Calculated properties

compound	symmetry	case	method	remark	result
BaCaYSbO6	F-43m	-	r2SCAN meta-GGA	-	energy above the convex hull 105 meV atom⁻¹; cohesive energy of the solid 5.63 eV per atom; ρ 5.55 g/cc; energy of formation including the spin-orbit interaction -2.840 eV per atom
Sc3PdAl2	P4/mmm	-	r2SCAN meta-GGA	-	D(EF) 0.41 per eV per atom
Ba4AuTe3	Pmmm	-	r2SCAN+rVV10	-	total spin mag. moment incl. SO coupling 0.20 μB per formula unit
Sc15In16AsO48	R3	-	r2SCANh	-	calculated energy band gap 3.22 eV
Sr2Ni(SeO3)2Cl2	P2_1/c	-	r2SCAN+U	-	highest phonon frequency ω_max 853 cm-1; highest LO phonon frequency at Γ 853 cm-1; average phonon frequency 294 cm-1; Debye temperature θD from the average phonon frequency 565 K; largest phonon DOS gap 142 cm-1; energy of zero-point lattice vibrations 54.7 meV atom⁻¹
SrRhPdGe2	P4/nmm	-	r2SCAN meta-GGA	-	electron occupation of the 4p subshell per germanium atom 2.9; occupied Ge 4p band centre relative to EF -3.23 eV
Ti6BSe2	P-62m	-	r2SCAN meta-GGA	-	average partial charge on titanium by Bader partitioning 0.94 e; average partial charge on boron by Bader partitioning -2.15 e; average partial charge on selenium by Bader partitioning -1.74 e
Ir4Au2B3	Amm2	-	r2SCAN meta-GGA	-	D(EF) 0.31 per eV per atom
La2CoTi3O10	I-4m2	-	HSE06 hybrid DFT	-	largest absolute integrated magnetization in any Co atomic sphere 2.60 μ_B
NH4CsBr2	I4_1/amd	-	r2SCAN meta-GGA	-	electron occupation of the 5p subshell per cesium atom 6.0; occupied Cs 5p band center relative to the valence band maximum -6.26 eV; electron occupation of the 2p subshell per nitrogen atom 4.2; occupied N 2p band center relative to the valence band maximum -8.01 eV; electron occupation of the 1s subshell per hydrogen atom 0.4; occupied H 1s band center relative to the valence band maximum -8.00 eV
CuGa2AsS2	I-4m2	holes	HSE06 + spin-orbit coupling	-	Seebeck coefficient (1e+18 cm⁻³ doping, 300 K) 498 μV K⁻¹; Seebeck coefficient (1e+19 cm⁻³ doping, 300 K) 306 μV K⁻¹; Seebeck coefficient (1e+20 cm⁻³ doping, 300 K) 151 μV K⁻¹; Seebeck coefficient (1e+21 cm⁻³ doping, 300 K) 55 μV K⁻¹
Ir3Ge	Pm-3m	in the unit cell of Ni3Ge	DFT (PBEsol)	-	bulk modulus 955 GPa
Nb6Ti7	R-3m	-	PET-OMat-S (machine-learned potential)	without LO-TO splitting	ω_max(Γ) 358 cm-1
La4CuGe8	Pmm2	-	r2SCAN meta-GGA	-	dip position in the reflection spectrum 400 nm; reflectance at the local minimum of the reflection spectrum 42 %
ZnAl2SiO6	C2/c	temperature: 600 K	r2SCAN meta-GGA	-	cubic-to-harmonic force ratio in percent at classical thermal displacements 20; 4ph percentage of the scattering rate of heat-carrying modes 35; coherences' conductivity κC as a percentage of total lattice thermal conductivity 26
BaCeBr6	Cc	-	HSE06 hybrid DFT	-	calculated Eg^dir 2.44 eV; calculated band gap including spin-orbit coupling 2.35 eV